Calculated properties

Q: What does PET-OMAD-S (machine-learned potential) give for tin cadmium selenide (SnCdSe2) [P3m1, #156]?
A: The unit-cell volume is 128.1 Å³, the number of formula units Z is 1 and the volume per atom is 32.03 Å³.

Task: estimate the MACE-MPA-0 (machine-learned potential) result for CdAl7 intermetallic [Fm-3m, #225].
Answer: unit-cell volume 556.1 Å³, number of atoms in the cell 32 and volume per atom 17.38 Å³

Q: What does PBEsol give for barium manganese tin oxide (BaMn2SnO6) [P4/mmm, #123]?
A: The unit-cell volume is 113.1 Å³ and the number of formula units Z is 1.

Task: estimate the LDA result for TiZrSeTe3 [P3m1, #156].
Answer: unit-cell volume 153.5 Å³ and number of atoms in the cell 6

Q: What does r2SCAN give for SrC4O4 [I-4m2, #119]?
A: The unit-cell volume is 248.2 Å³ and the number of formula units Z is 2.

Q: What does LDA give for BeAl2SiN4 [I-42m]?
A: The unit-cell volume (Z = 2) is 148.4 Å³.

Q: What does optB88-vdW give for Rh2PdAl3 intermetallic [P4/mmm, #123]?
A: The unit-cell volume is 84.84 Å³, the number of formula units Z is 1 and the volume per atom is 14.14 Å³.

Task: estimate the PBE result for wurtzite HgS [P63mc].
Answer: unit-cell volume 107.6 Å³ and number of formula units Z 2

Q: What does r2SCAN give for Pd4SiGe3 [Pmm2, #25]?
A: The unit-cell volume is 159.2 Å³ and the number of formula units Z is 1.

Task: estimate the PBE0 result for strontium chromium nitride (SrCrN2) [P21/c, #14].
Answer: unit-cell volume 238.4 Å³, number of formula units Z 4 and volume per atom 14.90 Å³

Task: estimate the SCAN result for Mo2GeSi3 [P4/mmm, #123].
Answer: unit-cell volume 164.3 Å³, number of atoms in the cell 12 and volume per atom 13.69 Å³

Q: What does PET-MAD-S 1.6 (machine-learned potential) give for HfNbCSi [R3m]?
A: The unit-cell volume (hexagonal axes, Z = 3) is 176.3 Å³.

Q: What does revPBE+D3(BJ) give for Li3Zn intermetallic [Fm-3m, #225]?
A: The unit-cell volume (16 atoms) is 225.6 Å³.

Task: estimate the r2SCAN+D3(BJ) result for C18H10Cl2Sb2O4 [P21/c, #14].
Answer: unit-cell volume (72 atoms) 844.2 Å³

Task: estimate the PBE+U result for Sr2LuV2O7 [I4mm].
Answer: unit-cell volume 307.0 Å³ and number of atoms in the cell 24

Q: What does PET-OMat-S (machine-learned potential) give for Ni3Fe [Pmmm]?
A: The unit-cell volume is 43.97 Å³ and the number of atoms in the cell is 4.

Q: What does LDA give for lithium gold chloride (Li5AuCl6) [C2/m, #12]?
A: The unit-cell volume (Z = 2) is 404.2 Å³.

Task: estimate the r2SCAN+rVV10 result for KGe5As5P2 [Pmc21].
Answer: unit-cell volume 722.8 Å³, number of atoms in the cell 26 and volume per atom 27.80 Å³

Q: What does r2SCAN+D3(BJ) give for hafnium tantalum tin selenide (HfTaSnSe6) [P3m1, #156]?
A: The unit-cell volume (Z = 1) is 220.0 Å³.

Task: estimate the r2SCAN+D3(BJ) result for C4H6N2S2Sn [Pmmn, #59].
Answer: unit-cell volume (30 atoms) 407.8 Å³ and volume per atom 13.59 Å³

Q: What does PBEsol give for TaCo4Cu intermetallic [F-43m, #216]?
A: The unit-cell volume (Z = 4) is 276.0 Å³.

Q: What does PBEsol give for MgPd2Sn2 [P-3m1]?
A: The unit-cell volume is 97.05 Å³, the number of atoms in the cell is 5 and the volume per atom is 19.41 Å³.

Task: estimate the r2SCAN result for pyrite-type PtAs2.
Answer: unit-cell volume (12 atoms) 217.0 Å³

Q: What does PBE give for rock-salt PbTe [Fm-3m, #225]?
A: The unit-cell volume (Z = 4) is 282.2 Å³.